Calculated properties

At the HSE06 level, the P_{C}–C_{i} center in 4H-SiC shows a magnetic moment (q = +2) of 1 μB, a magnetic moment (q = +1) of 0 μB and a magnetic moment (q = -1) of 0 μB. According to HSE06, the Si_{Hf}–Ta_{Hf} center in monoclinic HfO2 (P21/c) (remark: some electrons of Si_Hf–Ta_Hf(-2) may be the host's own) has a magnetic moment (q = -2) of 1 μB. At the HSE06 level, the Va_{As}–H_{i} center in GaAs (remark: v_As–H_i(-2) can rearrange into a lower defect; v_As–H_i can rearrange into a lower defect) shows a magnetic moment (q = -2) of 0 μB. According to HSE06, the Be_{Ga}–Va_{Ga} center in beta-Ga2O3 (remark: Be_Ga–v_Ga(+1) can rearrange into a lower defect; a lower state of Be_Ga–v_Ga(+1) may be missing; Be_Ga–v_Ga can rearrange into a lower defect) has a magnetic moment (q = +1) of 1 μB.